DFT results

At the DFT-r2SCAN level, Ca2LaRuO6 (P-1) (at 300 K) shows a lattice thermal conductivity within one 100 nm grain (a) of 1.9 W/(m K), a lattice thermal conductivity within one 100 nm grain (b) of 1.9 W/(m K) and a lattice thermal conductivity within one 100 nm grain (c) of 2.2 W/(m K).

At the DFT-r2SCAN level, HoMnSi (Pnma, orthorhombic) shows a mean Bader charge (Ho) of 1.46 e, a mean Bader charge (Mn) of 0.15 e and a mean Bader charge (Si) of -1.61 e.